At the PBEsol level, Nb2CuCS2 (space group P3m1) (at 7.5 GPa) shows a lowest zone-center optical phonon frequency (negative if imaginary) of 103.2 cm⁻¹.
According to HSE06, CdB2O4 (cadmium metaborate) (space group I4/m, tetragonal) (uniaxially strained by -1.2% along [001]) has a mean transverse strain ε_trans of 0.003 %.
At the r²SCAN+D3(BJ)-ATM level, Mg2SiO4 (dimagnesium silicate) (space group I-42d, tetragonal) (at 3 gigapascals) shows an ε(0) of 8.2. Measurements on Mg2SiO4 (forsterite, Pnma) at ambient pressure find a static permittivity of 6.2 (at 1 MHz).
At the LDA level, Al3Ga3As4Sb2 (space group P3m1, trigonal) shows a calculated E_g of 0.00 eV.